With r²SCAN+rVV10 with HSE06 band edges, we obtain for cubic LaRh<sub>2</sub>(100)/rhombohedral BaTiO<sub>3</sub>(11-20) (remark: this method failed a lab check: a barrier's change between two metals on one substrate) an electron injection barrier of 0.217 eV and a hole injection barrier of 3.45 eV.

With r²SCAN+rVV10 with HSE06 band edges, we obtain for hexagonal Yb<sub>3</sub>Si<sub>5</sub>(10-10)/trigonal InSiTe<sub>3</sub>(0001) (remark: this method failed a lab check: a barrier's change between two metals on one substrate) an electron injection barrier of 0.125 eV and a hole injection barrier of 0.748 eV.

With r²SCAN with HSE06 band edges, we obtain for the Ni<sub>2</sub>In<sub>3</sub>/InAlP<sub>2</sub>(001) interface (remark: this method failed its lab check) an electron injection barrier of 1.16 eV and a hole injection barrier of 1.08 eV.

Calculations on the ScNiGa<sub>2</sub>/β-Ga<sub>2</sub>O<sub>3</sub>(100) interface with r²SCAN with HSE06 band edges (remark: this method failed its lab check) yield an electron injection barrier of -0.06 eV and a hole injection barrier of 4.25 eV.

Calculations on amorphous Al0.5Dy0.5O1.09N0.27 on 4H-SiC with r²SCAN with hybrid band edges (remark: a learned potential made the glass; this method failed a lab check: barrier for electrons; 4f levels left out) yield a conduction band offset (Al<sub>0.5</sub>Dy<sub>0.5</sub>O<sub>1.09</sub>N<sub>0.27</sub> relative to 4H-SiC) of 0.218 eV.

With r²SCAN+rVV10 with HSE06 band edges, we obtain for P-3m1 PtSe2(0001) on Fm-3m MgSe(100) (remark: this method failed a lab check: a barrier's change between two metals on one substrate) an electron injection barrier of 1.70 eV and a hole injection barrier of 0.833 eV.

Calculations on hexagonal RhTe(10-10)/orthorhombic Rb<sub>2</sub>S<sub>5</sub>(001) with r²SCAN+rVV10 with HSE06 band edges (remark: this method failed a lab check: a barrier's change between two metals on one substrate) yield an electron injection barrier of 1.85 eV and a hole injection barrier of 0.91 eV.

With r²SCAN+rVV10 with HSE06 band edges, we obtain for cubic TbAs(100)/rhombohedral Sr<sub>3</sub>V<sub>2</sub>O<sub>8</sub>(0001) (remark: this method failed a lab check: a barrier's change between two metals on one substrate; 4f levels left out) an electron injection barrier of 1.14 eV and a hole injection barrier of 4.10 eV.

Calculations on P63/mmc Ru(10-11) on P42/mnm MnF2(100) with r²SCAN+rVV10 with HSE06 band edges (remark: this method failed a lab check: a barrier's change between two metals on one substrate) yield an electron injection barrier of 3.03 eV and a hole injection barrier of 1.79 eV.

Calculations on the TiN/InAlAs<sub>2</sub>(110) interface with r²SCAN with HSE06 band edges (remark: this method failed a lab check: a barrier's change between two contacts on one III–V crystal; this method failed a lab check: a barrier's change between two nitrides or other such compounds on Si or Ge) yield an electron injection barrier of 0.356 eV and a hole injection barrier of 1.00 eV.

With DFT-HSE06, we obtain for C54-TiSi<sub>2</sub>(111)/Si(001) interface with S substituted for Si (areal density 1.12 × 10¹⁴ cm⁻²) (remark: a lone dopant may differ; an idealized interface; the same calculation in r2SCAN failed its lab check) an electron barrier height of 0.49 eV and a p-type Schottky barrier height of 0.66 eV.

With r²SCAN+rVV10 with HSE06 band edges, we obtain for Ti(0001) on CaF2(110) (fluorite structure) an electron injection barrier of 2.74 eV.

Calculations on I4/mcm CuAl2(110) on I4/mmm Rb2HgO2(001) with r²SCAN+rVV10 with HSE06 band edges (remark: this method failed a lab check: a barrier's change between two metals on one substrate) yield an electron injection barrier of 0.22 eV and a hole injection barrier of 3.17 eV.

Calculations on the Cr/InP(100) interface with r²SCAN with HSE06 band edges (remark: this method failed a lab check: a barrier's change between two contacts on one III–V crystal; this method failed a lab check: a barrier's change between two nitrides or other such compounds on Si or Ge) yield an electron injection barrier of 0.38 eV and a hole injection barrier of 0.96 eV. Experimentally, Cr on InP has a Schottky barrier for electrons of 0.45 eV (300 K, n-type, highest reported value).

With r²SCAN+rVV10 with HSE06 band edges, we obtain for single-layer ZrSe<sub>2</sub> supported on graphite (remark: this method failed a lab check: a barrier's change between two contacts, against spectra) an electron injection barrier of 0.224 eV and a hole injection barrier of 0.818 eV.

With r²SCAN with HSE06 band edges, we obtain for TaS2 on 6H-SiC(0001) (remark: this method failed its lab check) an electron injection barrier of -0.15 eV and a hole injection barrier of 3.06 eV.